Calculated properties

At the mBEEF level, monoclinic K₂SnHfTe₂Se₂ in P2/m shows a volume of the unit cell (8 atoms) of 253.7 Å³ and a volume per atom of 31.71 Å³.

According to r2SCAN, titanium silicon carbide MAX phase has a volume of the unit cell of 144.1 Å³ and a number of atoms in the cell of 12.

At the MACE-MPA-0+D3(BJ) (machine-learned potential) level, monoclinic Na₂LiN₃C₃O₃ in Cm shows a volume of the unit cell (24 atoms) of 323.8 Å³ and a volume per atom of 13.49 Å³.

At the PBEsol level, trigonal Rh₂Al₂Si in P3̄m1 shows a volume of the unit cell of 73.44 Å³ and a number of formula units Z of 1.

According to r2SCAN, triclinic In₄Hf₂SiO₁₂ in P1 has a volume of the unit cell (Z = 1) of 222.6 Å³.

At the HISS level, Mn6InGaC2 in Fm-3m shows a volume of the unit cell (40 atoms) of 598.4 Å³ and a volume per atom of 14.96 Å³.

At the r2SCAN level, rhombohedral Hf₂GaN in R3m shows a volume of the unit cell (hexagonal axes) of 185.2 Å³ and a number of formula units Z of 3.

According to r2SCAN, orthorhombic LaRh₃O₆ in Cmmm has a volume of the unit cell (20 atoms) of 243.4 Å³.

At the r2SCAN level, RbScSe2 in R-3m shows a volume of the unit cell (hexagonal axes) of 331.2 Å³, a number of atoms in the cell of 12 and a volume per atom of 27.60 Å³.

According to r2SCAN, monoclinic AgSnF₇ in Cm has a volume of the unit cell of 281.2 Å³, a number of atoms in the cell of 18 and a volume per atom of 15.62 Å³.

At the HSEsol level, tetragonal Sr₄Bi₂O in I4/mmm shows a volume of the unit cell of 427.8 Å³ and a number of formula units Z of 2.

At the PBE level, CaBaZr2O6 in P4/mmm shows a volume of the unit cell of 146.2 Å³, a number of formula units Z of 1 and a volume per atom of 14.62 Å³.